With PET-OMAD-S+D3(BJ) (machine-learned potential), we obtain for ordered Mg0.25Cd0.25Zn0.5Se0.25Te0.75 (Pm, No. 6) a unit cell volume (8 atoms) of 224.9 Å³.